Simulation summary

With r²SCAN+D4, we obtain for AuAlSe2 [Ibam] a volume of the unit cell (16 atoms) of 389.8 Å³.
With r²SCAN, we obtain for orthorhombic Sc2Te [Pnma, #62] a volume of the unit cell (36 atoms) of 853.6 Å³ and a volume per atom of 23.71 Å³.
With GGA-PBEsol, we obtain for W2MnPd9 [P4/mmm] a volume of the unit cell of 175.1 Å³, a number of formula units Z of 1 and a volume per atom of 14.59 Å³.
With HSE06, we obtain for orthorhombic Ti2Ag5Au [Cmmm, #65] (remark: doubtful) a volume of the unit cell of 283.2 Å³ and a number of formula units Z of 2.
Calculations on trigonal Sn4S5Se3 [P3m1, #156] with PBE+D3(BJ) yield a volume of the unit cell (12 atoms) of 282.5 Å³ and a volume per atom of 23.54 Å³.
With r²SCAN, we obtain for cubic Ba2LaCoO6 [Fm-3m, #225] a volume of the unit cell (40 atoms) of 585.5 Å³.
Calculations on cubic Y2MnH6 [Fm-3m, #225] with r²SCAN yield a volume of the unit cell of 332.6 Å³, a number of atoms in the cell of 36 and a volume per atom of 9.240 Å³.
With r²SCAN, we obtain for tetragonal MgAl2SnAs4 [I-42m, #121] (remark: doubtful: two programs disagree under PBEsol) a volume of the unit cell (16 atoms) of 401.0 Å³.
With r²SCAN, we obtain for Th3Zn2Sn4 [I-42d] a volume of the unit cell (36 atoms) of 939.2 Å³.
With r²SCAN+rVV10, we obtain for hexagonal Ba2Mo3As3 [P-6m2, #187] a volume of the unit cell of 383.0 Å³, a number of formula units Z of 2 and a volume per atom of 23.94 Å³.
Calculations on monoclinic CuMgP2O7 [C2/c, #15] with HSE06 yield a volume of the unit cell of 475.1 Å³ and a number of atoms in the cell of 44.
With SevenNet-0 (machine-learned potential), we obtain for tetragonal Pb2HfTiO6 [P4mm, #99] a volume of the unit cell of 138.8 Å³ and a number of atoms in the cell of 10.
With EAM (force field), we obtain for triclinic Ag5Al4 [P-1, #2] a volume of the unit cell (9 atoms) of 151.7 Å³.
With GGA-PBEsol, we obtain for B1 GaN a volume of the unit cell (8 atoms) of 75.23 Å³ and a volume per atom of 9.404 Å³.
With mBEEF, we obtain for cubic ScRhNiIn [F-43m, #216] a volume of the unit cell (16 atoms) of 254.1 Å³ and a volume per atom of 15.88 Å³.
With PET-OMat-S (machine-learned potential), we obtain for RuCoNiAl3 [P4mm] a volume of the unit cell of 74.81 Å³ and a number of formula units Z of 1.